* NiH4I2O10·6H2O [P2_1/c]: r2SCAN+rVV10 quadrupole coupling size (I) 181 MHz, highest NQR line (I) 50.5 MHz
* InBr2Cl [C2]: optB88-vdW volume 29 Å³/atom
* orthorhombic HfSi (001)/orthorhombic P2O5 (100) interface: r2SCAN+rVV10 (remark: this method failed a lab check: work of separation) work of separation 0.479 J/m²
* a-Ta–Sc–O (26 at.% Ta, 3.6 at.% Sc and 70.4 at.% O): r2SCAN+rVV10 (remark: a learned potential made the glass) harmonic heat capacity (100 K) 0.132 J/(g K), harmonic heat capacity (150 K) 0.194 J/(g K), harmonic heat capacity (200 K) 0.242 J/(g K), harmonic heat capacity (250 K) 0.279 J/(g K), harmonic heat capacity (300 K) 0.307 J/(g K), harmonic heat capacity (400 K) 0.344 J/(g K)
* Au4Al [Cmmm]: r2SCAN meta-GGA unscreened plasma energy of free electrons 7.43 eV, least unscreened plasma energy over polarisations 7.23 eV, plasmonic quality −ε1/ε2 at 633 nm 1.6, sunlight absorbed by an opaque piece 21 %, daylight through a 10 nm film 33 %, width of hyperbolic range 0.00 eV
* orthorhombic Zr2WO4(PO4)2, point defect H_i: r2SCAN with HSE06 band edges emission width at 300 K (hole capture at charge 0) 0.88 eV
* BaCuCrS3 [Cmcm]: r2SCAN meta-GGA quadrupole coupling size (Cu) 3.63 MHz, highest NQR line (Cu) 1.97 MHz, field gradient Vzz (Cr) 1.08 ×10²¹ V/m², field gradient's asymmetry (Cr) 0.43, quadrupole coupling size (Cr) 3.91 MHz, highest NQR line (Cr) 2.01 MHz
* Ni3Rh4Si [I4/mmm]: r2SCAN meta-GGA plasma frequency 3.78 eV, rms Fermi velocity 2.89 ×10⁵ m/s, resistivity times mean free path 10.6 ×10⁻¹⁶ Ω m², lowest plasma frequency 3.60 eV, highest plasma frequency 3.87 eV, resistivity times mean free path along best axis 10.1 ×10⁻¹⁶ Ω m²
* BaLaAuTeSe2 [Cmcm], La vacancy: HSE06 hybrid DFT (remark: further charges may be stable) transition level above valence band (+1/-3) 0.39 eV, transition level below conduction band (+1/-3) 1.37 eV
* CaCuGe2O6 [C2/c]: r2SCAN meta-GGA energy above hull 49 meV/atom, cohesive energy 5.01 eV/atom, density 4.79 g/cm³
* Cu2CdGeTeS3 [Cm], Sb on Ge's site: r2SCAN with HSE06 band edges zero phonon line (hole capture at charge 0) 0.69 eV, relaxation energy (hole capture at charge 0) 0.19 eV, mean phonon energy (hole capture at charge 0) 20 meV, lower bound on the Huang Rhys factor (hole capture at charge 0) 9.3, classical barrier to nonradiative capture (hole capture at charge 0) 0.33 eV, emission peak if radiative (hole capture at charge 0) 0.50 eV
* a-Al–Si–K–O (23.6 at.% Al, 9.5 at.% Si, 8.3 at.% K and 58.6 at.% O): r2SCAN+rVV10 (remark: a learned potential made the glass; the cells have voids) density 2.51 g/cm³
* cubic TbHg (110)/cubic CaF2 (110) interface: r2SCAN+rVV10 (remark: this method failed a lab check: work of separation) work of separation 1.25 J/m²
* RbSc5Se8 [C2/m]: SOGGA hole mass (harmonic mean over directions) 0.326 m_e
* Ba3PdIn2 [Pnma]: r2SCAN meta-GGA bulk modulus 23 GPa
* Cs2SbBr5 [I4mm]: r2SCAN+rVV10 theoretical least direct gap with spin-orbit coupling 3.02 eV
* YWN3 [C2/c], conduction electrons: HSE06 with spin–orbit coupling Seebeck coefficient at 900 K (doping 1e+18 per cm³) -786 μV/K, Seebeck coefficient at 900 K (doping 1e+19 per cm³) -588 μV/K, Seebeck coefficient at 900 K (doping 1e+20 per cm³) -390 μV/K, Seebeck coefficient at 900 K (doping 1e+21 per cm³) -194 μV/K
* ZrPtIn2 [Cmcm]: r2SCAN meta-GGA field gradient Vzz (Zr) 6.89 ×10²¹ V/m², field gradient's asymmetry (Zr) 0.55, quadrupole coupling size (Zr) 29.3 MHz, highest NQR line (Zr) 8.35 MHz, field gradient Vzz (In) 7.13 ×10²¹ V/m², field gradient's asymmetry (In) 0.22
* PtAg4Au [P4/mmm]: r2SCAN meta-GGA permittivity at 633 nm (ε1) -13, permittivity at 633 nm (ε2) 9.5
* LaPd4Zn [Cmmm], -1.5% biaxial strain in the (100) plane: DFT (PBEsol) density of states within about 0.2 eV of the Fermi level 0.376 states/eV per atom, energy relative to the unstrained cell 5.625 meV/atom, mean in-plane stress, positive in tension -3.463 GPa
* MgHgZn2Se4 [I-42m]: r2SCAN+rVV10 bulk modulus 59 GPa
* Mg2PtIrO8 [Cmmm]: r2SCAN meta-GGA electrons per atom (filled shells, Pt 5d) 7.2, band centre from the Fermi level (filled shells, Pt 5d) -4.73 eV, electrons per atom (filled shells, Ir 5d) 6.0, band centre from the Fermi level (filled shells, Ir 5d) -5.30 eV, electrons per atom (filled shells, O 2p) 4.9, band centre from the Fermi level (filled shells, O 2p) -3.44 eV
* Ni3AlSi [C2/m]: r2SCAN meta-GGA mean Bader basin volume (Ni) 13.0 Å³, mean Bader basin volume (Al) 5.2 Å³, mean Bader basin volume (Si) 11.1 Å³
* BaSnO2 [P2_1/c]: r2SCAN shifted to the HSE06 gap refractive index at long wavelengths 2.23, electronic permittivity 4.97, refractive index at 589 nm 2.44, birefringence at long wavelengths 0.092, birefringence at 589 nm 0.284, onset of direct absorption at 1 per μm 2.26 eV
* ScNiGe3 [Cmmm]: r2SCAN meta-GGA formation energy -0.5 eV/atom
* In0.75Al0.25As/In0.5625Al0.4375As0.6875Sb0.3125 on In0.875Al0.125As(001): HSE06 with spin–orbit coupling electron barrier from the first layer into the second 0.368 eV, hole barrier from the first layer into the second -0.192 eV, theoretical first layer's gap 0.766 eV, theoretical second layer's gap 0.943 eV
* wurtzite GaN [P63mc], F on N's site next to Sc on Ga's site: HSE06 hybrid DFT binding energy (positive if they attract) (Fermi level at the valence band's top) 0.32 eV, binding energy (positive if they attract) (Fermi level at mid-gap) 0.32 eV, binding energy (positive if they attract) (Fermi level at the conduction band's bottom) 0.53 eV, binding energy (positive if they attract) (between neutral defects) 0.53 eV
* Mo2Re2S7Se [P3m1]: vdW-DF3-opt1 density of states within about 0.4 eV of the Fermi level 0.523 states/eV per atom
* BaLaAlO4 [P2_12_12_1], at 300 K: r2SCAN meta-GGA median free path (heat carriers) 24 nm, median speed (heat carriers) 2.5 km/s, median lifetime (heat carriers) 7.7 ps
* Mn2I3Cl [C2/m]: r2SCAN+U+rVV10 sizes of spin moments (with spin-orbit coupling, Mn) 4.50 μB
* Zn3Mo2O9 [P2_1/m]: r2SCAN meta-GGA energy above hull 8 meV/atom, cohesive energy 4.87 eV/atom, density 4.31 g/cm³
* SrIrSiO6 [P312]: r2SCAN meta-GGA bulk modulus 124 GPa